Computed values

According to r2SCAN, Sr3Bi5 (space group Fdd2) has a net magnetic moment of 0.00 μB/formula unit.